Computed values

[DFT-r2SCAN] orthorhombic Li4Mn2As3 (Imm2, no. 44): net magnetic moment = 9.0 μB/formula unit
[DFT-HSE06] monoclinic Al4GeO8 (C2/m, no. 12): total magnetic moment = 0.00 μB per formula unit
[DFT-r2SCAN] Ce2ZrO6 (P21/m): net moment = 0.00 μB/formula unit
[DFT-r2SCAN] Cr4GaSe8 (F-43m): net magnetic moment per formula unit = 8.94 μB